When Ca6Zn5Ge (Cmmm) is calculated with r2SCAN, the imaginary part of the interband dielectric function at 3 eV is 6.1 and the imaginary part of the interband dielectric function at 5 eV is 4.3.
We ran r2SCAN on PdHf₃C (Cmcm, #63) and found that its imaginary part of the interband dielectric function at 3 eV is 8.0 and its imaginary part of the interband dielectric function at 5 eV is 8.6.